Computed values

1. YAgMn₃O₈ (P3m1): r2SCAN (remark: another spin order may be lower) net magnetic moment 9.00 μB/formula unit
2. FeAlV2O8 (P-1): r2SCAN+U total magnetic moment 0.00 μB per formula unit
3. Zr3Al (Pm-3m): r2SCAN+rVV10 total magnetic moment 0.00 μB/formula unit
4. AgCd2GaS4 (Pmn21): r2SCAN+rVV10 magnetic moment per formula unit 0.00 μB
5. Nb4CuSi (P4/mcc): r2SCAN+rVV10 total spin moment per formula unit 0.00 μB
6. Li₃Nb₄O₇F (P6₃mc): HSE06 net moment per formula unit 0.00 μB
7. NaMgHf2AuB5 (P-3m1): r2SCAN magnetic moment 0.00 μB/formula unit
8. Bi2Te3-type indium sesquitelluride (R3̄m): rev-vdW-DF2 total magnetic moment 0.00 μB per formula unit